Calculated properties

According to r2SCAN, cubic FeSi31 in I-43m has a volume of the conventional unit cell of 1293 Å³ and a number of atoms in the cell of 64. At the r2SCAN+rVV10 level, Sn3Te2Se in P-3m1 shows a cell volume V of 179.4 Å³, a number of formula units Z of 1 and a volume per atom of 29.90 Å³. According to r2SCAN, trigonal KPtO6I in P312 has a volume of the conventional unit cell of 139.9 Å³ and a number of formula units Z of 1. According to MS-B86bl, chalcopyrite BeSiAs2 in I-42d has a conventional cell volume of 308.0 Å³ and a number of atoms in the cell of 16. According to PET-OMat-S (machine-learned potential), orthorhombic PbHgSSe in Pmm2 has a cell volume (4 atoms) of 114.1 Å³. At the r2SCAN+rVV10 level, monoclinic TaSiICl7 in Pm shows a cell volume V of 569.0 Å³, a number of formula units Z of 2 and a volume per atom of 28.45 Å³. At the r2SCAN level, monoclinic SrZnAs in C2/m shows a unit cell volume of 303.9 Å³, a number of formula units Z of 4 and a volume per atom of 25.33 Å³. According to PET-MAD-S 1.6 (machine-learned potential), SnSi7 in P3m1 has a unit-cell volume of 174.5 Å³ and a number of atoms in the cell of 8.